With DFT-PBEsol, we obtain for Fe₂CuAl₃ intermetallic (P4/mmm) a density of states within about 0.2 eV of the Fermi level of 0.790 states/eV per atom, a spin polarisation near the Fermi level of -26.01 %, a shear modulus (Hill average) of 93.79 GPa, a Young's modulus (Hill average) of 237.7 GPa, an elastic constant C11 of 246.6 GPa and an elastic constant C12 of 145.5 GPa.